Calculated properties

Within r²SCAN, Fe3Pd13 (space group Amm2) is found to have a relative volume change on filling with nitrogen of 6.4 %, an average binding energy per N atom in the voids of -1.26 eV, a nitrogen uptake in atoms per formula unit of 2, a ΔE vs. competing phases (N-filled host) of 157 meV per atom and an unsigned volume change on nitrogen uptake, per atom taken up of 7.41 Å^3.